At the HSE06 level, MgZnHg4S6 in Cm shows a mean distance from the S site to its 4 nearest neighbours of 2.512 Å.